DFT results

Q: What does optB88-vdW give for Cu2CoSnS4 (I-42m, #121)?
A: The μ_spin(Co) is 1.92 μ_B.